Task: estimate the r2SCAN+D3(BJ) result for orthorhombic copper metagermanate (+1% (001) biaxial strain) (remark: not the ground state; doubtful).
Answer: lowest zone-center optical phonon frequency (negative if imaginary) 51.50 cm⁻¹

Task: estimate the HSE06 result for TaW<sub>5</sub>Nb<sub>2</sub> (I4/mmm).
Answer: lowest zone-center optical phonon frequency (negative if imaginary) 147.8 cm⁻¹

Q: What does r2SCAN give for SrCaZrPbO6 (R3) (+1.6% uniaxial strain along [1-100], other dimensions held)?
A: The lowest zone-center optical phonon frequency (negative if imaginary) is 100.3 cm⁻¹, the relative permittivity ε<sub>r</sub> (electronic contribution, averaged over directions) is 4.599 and the direction-averaged n(0) is 2.145.

Task: estimate the r2SCAN result for Cd<sub>3</sub>ZnSe<sub>3</sub>Te (Cm) (external pressure of 3 GPa).
Answer: lowest zone-center optical phonon frequency (negative if imaginary) 22.03 cm⁻¹

Task: estimate the r2SCAN result for Au<sub>4</sub>In<sub>7</sub>Cu (P-43m).
Answer: lowest zone-center optical phonon frequency (negative if imaginary) 34.75 cm⁻¹

Task: estimate the PBEsol result for Tl2HgSiSe4 (I-42m) (+3.6% shear strain between [110] and [001]).
Answer: lowest zone-center optical phonon frequency (negative if imaginary) 23.96 cm⁻¹

Task: estimate the HSE06 result for Ga<sub>2</sub>AlBP<sub>4</sub> (P-42m).
Answer: lowest zone-center optical phonon frequency (negative if imaginary) 116.2 cm⁻¹

Q: What does MACE-MPA-0 (machine-learned potential) give for MgGe<sub>2</sub>O<sub>5</sub> (Cmcm)?
A: The lowest zone-center optical phonon frequency (negative if imaginary) is 115.7 cm⁻¹.